Computed values

Compound & Space group & expt. & Functional & T$_m$ (universal MLIP) [K] & Latent heat of fusion (universal MLIP) [kJ/mol] & Volume change on melting (universal potential) [%] \\
\hline
r-TiAl$_2$ & - & - & PET-MAD, by thermodynamic integration & 1834 & 88.2 & 7.8 \\
cubic strontium fluoride (SrF2) & Fm$\bar{3}$m & melting point = 1750 K (calorimetry) & PET-MAD, by thermodynamic integration & 1713 & 27.3 & 6.2 \\
ThNi9Si4 & I4/mcm & - & PET-OMat, by thermodynamic integration & 1325 & 213 & 3.4 \\
YPt$_2$Si$_2$ & P4/nmm & - & PET-MAD, by thermodynamic integration & 1872 & 170.5 & 8.7 \\